First-principles data

Rb<sub>3</sub>Fr<sub>5</sub>F<sub>8</sub> in R-3m was studied in r2SCAN, where its unit-cell volume (hexagonal axes) equals 1281 Å³ and its number of atoms in the cell equals 48.

Within PET-OMat-S (machine-learned potential), InAuPdPt in Pmm2 is found to have a unit-cell volume of 68.99 Å³, a number of atoms in the cell of 4 and a volume per atom of 17.25 Å³.

Within PET-OMat-S (machine-learned potential), Ni<sub>6</sub>PtFe in P4/mmm is found to have a unit-cell volume of 92.51 Å³ and a number of formula units Z of 1.

AlNi<sub>2</sub>NaO<sub>6</sub> in P2/m was studied in r2SCAN+U+rVV10, where its unit-cell volume equals 441.6 Å³ and its number of formula units Z equals 4.

Within r2SCAN, Ti<sub>24</sub>Zn<sub>11</sub>MgO<sub>60</sub> in Imm2 is found to have a unit-cell volume of 2540 Å³ and a number of atoms in the cell of 192.

Within r2SCAN, Al<sub>2</sub>BaS<sub>4</sub> in Cccm is found to have a unit-cell volume of 722.7 Å³ and a number of formula units Z of 4.

Within r2SCAN+rVV10, Mg6TiSe8 in Fm-3m is found to have a unit-cell volume of 1275 Å³ and a number of formula units Z of 4.

BeLiP in Pnma was studied in r2SCAN+rVV10, where its unit-cell volume (Z = 4) equals 148.1 Å³.

Within PBEsol, Cd2Nb in Fddd (remark: doubtful) is found to have a unit-cell volume (Z = 16) of 982.9 Å³.

GaTh in Cmcm was studied in PET-OMat-S (machine-learned potential), where its unit-cell volume (Z = 4) equals 207.1 Å³ and its volume per atom equals 25.88 Å³.

Within HSE06, Au<sub>4</sub>SnSiBi<sub>4</sub> in Pm is found to have a unit-cell volume (10 atoms) of 262.3 Å³.

Within r2SCAN, GaPtZr in P-62c is found to have a unit-cell volume of 315.9 Å³, a number of formula units Z of 6 and a volume per atom of 17.55 Å³.

Within CHGNet 0.3.0 (machine-learned potential), A15 AlNb<sub>3</sub> in Pm-3n is found to have a unit-cell volume (8 atoms) of 141.4 Å³.

Within MACE-MPA-0 (machine-learned potential), HfVCN in R3m is found to have a unit-cell volume (hexagonal axes, 12 atoms) of 126.5 Å³.

Within r2SCAN, YbSb2O4Cl in P21/c is found to have a unit-cell volume of 259.4 Å³ and a number of formula units Z of 2.

Within r2SCAN+rVV10, In<sub>4</sub>SrBaI<sub>8</sub> in I-4 is found to have a unit-cell volume (28 atoms) of 1094 Å³.